Simulation summary

Calculations on TaTiC (space group #160) with SevenNet-l3i5 (machine-learned potential) yield a formation energy per atom of -0.6 eV atom⁻¹. Calculations on Ba2CaO2F2 (space group #139) with r²SCAN yield an n-type DOS effective mass of 0.51 m_0, an effective density of states for electrons at room temperature of 9.2e+18 cm⁻³, a gap to the next-higher conduction band of 1.16 eV, a mh* of 1.4 m_0, a hole DOS effective mass of 5.2 m_0 and an effective density of states in the valence band at room temperature of 3e+20 cm⁻³.